Simulation summary

| Formula | Symmetry | Functional | Result |
|---|---|---|---|
| Fr2Li3I5 | C2/m | r2SCAN+rVV10 | field gradient Vzz (Fr) 9.70 ×10²¹ V/m²; field gradient's asymmetry (Fr) 0.99 |
| CsK3Sb2O5 | Cm | DFT (r2SCAN) | field gradient Vzz (Cs) 13.4 ×10²¹ V/m²; field gradient's asymmetry (Cs) 0.25; quadrupole coupling size (Cs) 1.11 MHz; highest NQR line (Cs) 0.236 MHz |
| CrHfTaO6 | P4_2nm | r2SCAN+U | field gradient Vzz (Cr) 0.52 ×10²¹ V/m²; field gradient's asymmetry (Cr) 0.76; quadrupole coupling size (Cr) 1.89 MHz; highest NQR line (Cr) 1.03 MHz; field gradient Vzz (Hf) 16.0 ×10²¹ V/m²; field gradient's asymmetry (Hf) 0.44 |
| TeS2 | R-3m | r2SCAN+rVV10 | field gradient Vzz (Te) 1.31 ×10²¹ V/m²; field gradient's asymmetry (Te) 0.00; field gradient Vzz (S) -0.31 ×10²¹ V/m²; field gradient's asymmetry (S) 0.00; quadrupole coupling size (S) 0.516 MHz; highest NQR line (S) 0.258 MHz |
| BaSeO4 | I41/a | DFT (r2SCAN) | field gradient Vzz (O) 17.3 ×10²¹ V/m²; field gradient's asymmetry (O) 0.06; quadrupole coupling size (O) 10.7 MHz; highest NQR line (O) 3.20 MHz |
| Mg4NiGa | I4/mcm | DFT (r2SCAN) | field gradient Vzz (Mg) 1.85 ×10²¹ V/m²; field gradient's asymmetry (Mg) 0.52; quadrupole coupling size (Mg) 8.89 MHz; highest NQR line (Mg) 2.55 MHz; field gradient Vzz (Ga) -2.42 ×10²¹ V/m²; field gradient's asymmetry (Ga) 0.00 |
| LaY2Se3 | Immm | r2SCAN+rVV10 | field gradient Vzz (La) -5.35 ×10²¹ V/m²; field gradient's asymmetry (La) 0.29; quadrupole coupling size (La) 26.6 MHz; highest NQR line (La) 5.66 MHz; field gradient Vzz (Y) 1.91 ×10²¹ V/m²; field gradient's asymmetry (Y) 0.05 |
| Ni5Zn2Sn | I4/mmm | DFT (r2SCAN) | field gradient Vzz (Zn) -0.71 ×10²¹ V/m²; field gradient's asymmetry (Zn) 0.00; quadrupole coupling size (Zn) 2.11 MHz; highest NQR line (Zn) 0.632 MHz; field gradient Vzz (Sn) -0.34 ×10²¹ V/m²; field gradient's asymmetry (Sn) 0.00 |
| Ca4AlTi3Si4O19F | P-1 | DFT (r2SCAN) | field gradient Vzz (F) 8.98 ×10²¹ V/m²; field gradient's asymmetry (F) 0.57 |
| Ti5Sn3S | P6_3/mcm | DFT (r2SCAN) | field gradient Vzz (Sn) 14.0 ×10²¹ V/m²; field gradient's asymmetry (Sn) 0.89; field gradient Vzz (S) -2.60 ×10²¹ V/m²; field gradient's asymmetry (S) 0.00; quadrupole coupling size (S) 4.37 MHz; highest NQR line (S) 2.18 MHz |
| Sr3Co4Sn4 | I-43m | DFT (r2SCAN) | field gradient Vzz (Sr) -10.0 ×10²¹ V/m²; field gradient's asymmetry (Sr) 0.10; quadrupole coupling size (Sr) 73.8 MHz; highest NQR line (Sr) 12.3 MHz; field gradient Vzz (Co) 3.64 ×10²¹ V/m²; field gradient's asymmetry (Co) 0.58 |
| CrRh6Zn | P4/mmm | DFT (r2SCAN) | field gradient Vzz (Cr) -0.42 ×10²¹ V/m²; field gradient's asymmetry (Cr) 0.00; quadrupole coupling size (Cr) 1.52 MHz; highest NQR line (Cr) 0.762 MHz; field gradient Vzz (Zn) 0.73 ×10²¹ V/m²; field gradient's asymmetry (Zn) 0.00 |
| Sc5HfAl6 | Immm | DFT (r2SCAN) | field gradient Vzz (Hf) -1.04 ×10²¹ V/m²; field gradient's asymmetry (Hf) 0.26; quadrupole coupling size (Hf) 84.6 MHz; highest NQR line (Hf) 18.0 MHz |
| Ca2Rh3Au | R-3m | DFT (r2SCAN) | field gradient Vzz (Ca) -0.31 ×10²¹ V/m²; field gradient's asymmetry (Ca) 0.00; quadrupole coupling size (Ca) 0.308 MHz; highest NQR line (Ca) 0.066 MHz; field gradient Vzz (Rh) -3.89 ×10²¹ V/m² |
| La3Ru2Ge4 | C2/m | DFT (r2SCAN) | field gradient Vzz (Ru) 2.41 ×10²¹ V/m²; field gradient's asymmetry (Ru) 0.00; quadrupole coupling size (Ru) 26.8 MHz; highest NQR line (Ru) 8.04 MHz |
| Ni2Cu2AuZn2 | C2/m | DFT (r2SCAN) | field gradient Vzz (Ni) 1.07 ×10²¹ V/m²; field gradient's asymmetry (Ni) 0.26; quadrupole coupling size (Ni) 4.19 MHz; highest NQR line (Ni) 2.12 MHz; field gradient Vzz (Cu) -1.72 ×10²¹ V/m²; field gradient's asymmetry (Cu) 0.54 |
| TiPdBi | I4/mmm | DFT (r2SCAN) | field gradient Vzz (Ti) -3.54 ×10²¹ V/m²; field gradient's asymmetry (Ti) 0.17; quadrupole coupling size (Ti) 21.1 MHz; highest NQR line (Ti) 4.51 MHz; field gradient Vzz (Pd) 1.01 ×10²¹ V/m²; field gradient's asymmetry (Pd) 0.00 |
| Ba2Zn3In4Ga | P-4m2 | DFT (r2SCAN) | field gradient Vzz (Ba) 3.70 ×10²¹ V/m²; field gradient's asymmetry (Ba) 0.67; quadrupole coupling size (Ba) 21.1 MHz; highest NQR line (Ba) 11.3 MHz; field gradient Vzz (Ga) -4.97 ×10²¹ V/m²; field gradient's asymmetry (Ga) 0.00 |
| ZnC | P-3m1 | r2SCAN+rVV10 | field gradient Vzz (Zn) 10.1 ×10²¹ V/m²; field gradient's asymmetry (Zn) 0.00; quadrupole coupling size (Zn) 29.7 MHz; highest NQR line (Zn) 8.91 MHz; field gradient Vzz (C) 2.40 ×10²¹ V/m²; field gradient's asymmetry (C) 0.00 |
| LiPbP | R-3m | r2SCAN+rVV10 | field gradient Vzz (Li) -0.03 ×10²¹ V/m²; field gradient's asymmetry (Li) 0.00; quadrupole coupling size (Li) 0.029 MHz; highest NQR line (Li) 0.014 MHz; field gradient Vzz (Pb) -13.8 ×10²¹ V/m²; field gradient's asymmetry (Pb) 0.00 |
| Ti2Co4Ga3 | P-3m1 | DFT (r2SCAN) | field gradient Vzz (Ti) 1.56 ×10²¹ V/m²; field gradient's asymmetry (Ti) 0.00; quadrupole coupling size (Ti) 9.30 MHz; highest NQR line (Ti) 1.99 MHz |
| La10Ga3Ge3 | P-62m | DFT (r2SCAN) | field gradient Vzz (Ga) 4.97 ×10²¹ V/m²; field gradient's asymmetry (Ga) 0.24; quadrupole coupling size (Ga) 20.5 MHz; highest NQR line (Ga) 10.4 MHz; field gradient Vzz (Ge) 8.77 ×10²¹ V/m²; field gradient's asymmetry (Ge) 0.02 |
| RaFe2S4 | I4/m | DFT (r2SCAN) | field gradient Vzz (Ra) 13.6 ×10²¹ V/m²; field gradient's asymmetry (Ra) 0.00; field gradient Vzz (Fe) -2.41 ×10²¹ V/m²; field gradient's asymmetry (Fe) 0.00; field gradient Vzz (S) -4.90 ×10²¹ V/m²; field gradient's asymmetry (S) 0.18 |
| Pd6Pt2Cu | C2/m | DFT (r2SCAN) | field gradient Vzz (Cu) -0.74 ×10²¹ V/m²; field gradient's asymmetry (Cu) 0.68; quadrupole coupling size (Cu) 3.93 MHz; highest NQR line (Cu) 2.11 MHz |